Simulation summary

[PBEsol+DMFT] MnWP2 [P63/mmc]: linear specific heat coefficient γ = 43.20 mJ/(mol K²)